Calculated properties

PET-MAD-S 1.6 (machine-learned potential) gives ordered SrS0.25Se0.75 (R-3m) a frequency of the lowest Γ-point optical mode (negative values denote imaginary frequencies) of 62.10 cm-1, a direction-averaged lattice contribution to the thermal conductivity at 300 K of 7.086 W m⁻¹ K⁻¹, an in-plane (⊥ c) lattice thermal conductivity at 300 K of 7.430 W m⁻¹ K⁻¹, a lattice thermal conductivity in the c direction at 300 K of 6.397 W m⁻¹ K⁻¹ and a lattice thermal conductivity (κ_xx + κ_yy + κ_zz)/3 at 300 K with one isotope per element of 7.293 W m⁻¹ K⁻¹.
DFT-r2SCAN predicts that the (01-1) surface of BiPd2O4 (P-1) (O termination above O and 3 Pd) has a vacuum work function of 6.08 eV.
DFT-HSE06 predicts that Na5H29I2O24 (P-1) has a calculated direct band gap of 3.89 eV, a calculated band gap with SOC of 3.89 eV and a calculated spin-orbit-corrected direct band-gap energy of 3.89 eV.
r²SCAN + spin-orbit coupling predicts that hole carriers in InNbO4 (indium niobate) (C2/m) has a peak relaxation-time-normalized power factor at 300 K of 13 ×10¹⁰ W/(m K² s), a peak relaxation-time-normalized power factor at 600 K of 25 ×10¹⁰ W/(m K² s) and a peak relaxation-time-normalized power factor at 900 K of 34 ×10¹⁰ W/(m K² s).
PET-OMat-S (machine-learned potential) predicts that FePtNi3 (Imm2) has a frequency of the lowest Γ-point optical mode (negative values denote imaginary frequencies) of 97.23 cm-1.
r²SCAN+rVV10 gives HgZnSe2 (Pmn21) (at 300 K) a lattice contribution to the thermal conductivity of 0.81 W m⁻¹ K⁻¹, a κ_lat without phonon-isotope scattering of 0.81 W m⁻¹ K⁻¹, a κ_lat (grain size 100 nm) of 0.67 W m⁻¹ K⁻¹, a phonon thermal diffusivity D_ph of 0.51 mm²/s, a volumetric specific heat at constant volume of 1.57 MJ/(m³ K) and a heat-capacity-weighted relative anharmonic linewidth (% of phonon frequency) of 5.4.
PET-MAD-S 1.6 (machine-learned potential) gives CsNaLiF3 (I4mm) an atomic volume of 15.3 A^3/atom.
DFT-r2SCAN gives Ti2NiPt (Pmmn) (remark: metallic, and in good metals electrons carry most of the heat) a Pugh's ductility index (B/G) of 3.65, a speed of sound (longitudinal) of 4.99 km/s, a transverse sound velocity of 2.23 km/s, an average elastic wave velocity v_m of 2.52 km/s, a Debye temperature (Θ_D) of 305 K and a κ_L,min of 0.87 W m⁻¹ K⁻¹.
DFT-r2SCAN predicts that YAc(CN2)3 (R3) has a hole effective mass in the ab plane of 5.2 m₀ and a hole eff. mass (c direction) of 1.5 m₀.
r²SCAN+rVV10 predicts that In2Sn2Bi (I4/mmm) has a principal EFG component V_zz at the Bi site of -24.0 ×10²¹ V/m², an electric field gradient asymmetry η at the bismuth nucleus of 0.00, a magnitude of the Bi quadrupole coupling constant of 245 MHz and a highest Bi NQR frequency of 40.8 MHz.
r²SCAN+rVV10 with HSE06 band edges gives a cubic PbSe(110)/tetragonal Ga2AsP(112) [zincblende (110)] junction a CBM of PbSe relative to Ga2AsP of -1.27 eV.
DFT-PBE predicts that Ga2Sn2S5 (Pna21) has a formation energy of -0.59 eV atom⁻¹.